Computed values

Task: estimate the DFT (r2SCAN) result for Sb replacing P (Sb_P) (site 1 of 4) in Ga₃Al₂NP₄ (Cm) (on 1 of 12 sublattice sites).
Answer: lattice constant a 12.43 Å, lattice constant b 3.771 Å, lattice constant c 9.208 Å, mean distance from the doped site to its 4 nearest neighbours 2.562 Å and change in volume per atom 2.564 %

Q: What does DFT (r2SCAN) give for Ti (P6/mmm)?
A: The lattice constant a is 4.568 Å, the lattice constant c is 2.824 Å, the density is 4.672 g/cm³, the mean distance to the nearest neighbour is 2.700 Å and the mean distance from Ti to its 11 nearest neighbours is 2.897 Å.
Experimentally, it has a = 4.625, c = 2.813 Å (ω, hexagonal, 298 K). Experimentally, Ti (hex, P63/mmc) has a density of 4.51 g/cm³.

Task: estimate the DFT (r2SCAN) result for Au₂Ag₆Bi (Immm) (P = 6 GPa) (remark: doubtful: the k-mesh, or the interpolation on it, may be too coarse).
Answer: lattice constant a 3.038 Å, lattice constant b 8.769 Å, lattice constant c 12.04 Å and longest distance from Bi to its first shell of neighbours 3.038 Å

Q: What does DFT (PBEsol) give for BaSrCu₃O₅ (Amm2)?
A: The lattice constant a is 3.635 Å, the lattice constant b is 3.940 Å, the lattice constant c is 19.29 Å, the density is 5.956 g/cm³ and the mean distance to the nearest neighbour is 2.045 Å.

Task: estimate the hybrid DFT (HSE06) result for LiBa₄Bi₃O₁₂ (Im3̄m) ([111] axis strained uniaxially by -1%).
Answer: lattice constant a 8.468 Å, density 7.522 g/cm³, mean distance to the nearest neighbour 2.242 Å, shortest distance from Ba to its first shell of neighbours 2.968 Å, longest distance from Ba to its first shell of neighbours 3.012 Å and mean transverse strain 0.252 %

Q: What does rev-vdW-DF2 give for K₂FeGe₃Se₈ (P2₁)?
A: The lattice constant a is 7.422 Å, the lattice constant b is 12.193 Å, the lattice constant c is 17.614 Å and the cell angle β is 96.61 degrees.

Task: estimate the hybrid DFT (HSE06) result for Cl replacing O (Cl_O) in K₃MoO₃F₃ (R3) (on 1 of 12 sublattice sites).
Answer: lattice constant a 6.265 Å, lattice constant c 15.76 Å, mean distance from the doped site to its nearest neighbour 2.453 Å and change in volume per atom 3.118 %

Q: What does DFT (r2SCAN) give for dilead silicate (Pnma) (P = 2.5 GPa)?
A: The lattice constant a is 7.298 Å, the lattice constant b is 5.504 Å, the lattice constant c is 10.20 Å, the density is 8.209 g/cm³, the mean distance to the nearest neighbour is 1.831 Å and the shortest distance from O to its first shell of neighbours is 1.624 Å.
As measured, Pb2SiO4 (phase not stated) at ambient pressure has a density of 7.6 g/cm³.

Task: estimate the DFT (PBEsol) result for As replacing S (As_S) in Li₆S₂Se (C2/m) (on 1 of 8 sublattice sites).
Answer: lattice constant a 5.774 Å, lattice constant b 5.777 Å, lattice constant c 9.186 Å, mean distance from the doped site to its 8 nearest neighbours 2.568 Å and change in volume per atom 1.789 %

Q: What does hybrid DFT (HSE06) give for Zn5S2SeTe2 (Cm)?
A: The lattice constant a is 13.55 Å, the lattice constant b is 4.084 Å, the lattice constant c is 9.976 Å, the density is 5.029 g/cm³, the mean distance to the nearest neighbour is 2.427 Å and the β of the conventional cell is 119.8 °.

Q: What does DFT (r2SCAN) give for InSbF₆ (C2/m)?
A: The lattice constant a is 9.962 Å, the lattice constant b is 6.039 Å, the lattice constant c is 5.746 Å, the density is 4.112 g/cm³, the mean distance to the nearest neighbour is 2.099 Å and the β of the conventional cell is 125.0 °.

Task: estimate the rVV10 result for V2O5 (P-1) (remark: doubtful).
Answer: lattice constant a 4.282 Å, lattice constant c 6.724 Å and shortest distance from O to its first shell of neighbours 1.600 Å

Task: estimate the DFT (r2SCAN) result for W replacing Cr (W_Cr) in VCr₂Mn₃ (P4/mmm) (on 1 of 8 sublattice sites).
Answer: lattice constant a 2.831 Å, lattice constant c 8.503 Å, mean distance from the doped site to its 8 nearest neighbours 2.495 Å and change in volume per atom 1.959 %

Task: estimate the hybrid DFT (HSE06) result for full-Heusler Fe₂TiGe (Fm3̄m).
Answer: lattice constant a 5.714 Å, density 8.266 g/cm³, mean distance to the nearest neighbour 2.474 Å and mean distance from Ge to its 8 nearest neighbours 2.474 Å

Q: What does DFT (r2SCAN) give for Bi₂TeO₆ (Cmce) (P = 9 GPa)?
A: The lattice constant a is 5.302 Å, the lattice constant b is 15.96 Å, the lattice constant c is 5.339 Å, the density is 9.433 g/cm³, the mean distance to the nearest neighbour is 2.045 Å and the shortest distance from Te to its first shell of neighbours is 1.853 Å.

Q: What does DFT (r2SCAN) give for TaW₄ (I4/m)?
A: The lattice constant a is 7.139 Å, the lattice constant c is 3.189 Å, the density is 18.73 g/cm³ and the mean distance to the nearest neighbour is 2.753 Å.